{"compound": "CuSi2BS6", "space_group": "#122", "system": "bands: hse06, direction: fastest, kelvin: 300, field: 20, length: 50", "method": "ensemble Monte Carlo (on r²SCAN's valleys corrected by HSE06)", "maximum drift velocity of electrons [10⁷ cm/s]": 1.17, "field at which electrons reach 90% of their maximum velocity [kV/cm]": 61, "fall of the electrons' velocity between the field of its maximum and twice that field [%]": 11, "drift velocity of electrons at 20 kV/cm [10⁷ cm/s]": 0.57, "mean energy of electrons at 20 kV/cm [eV]": 0.049, "mean velocity of electrons over their first 50 nm at 20 kV/cm [10⁷ cm/s]": 0.49}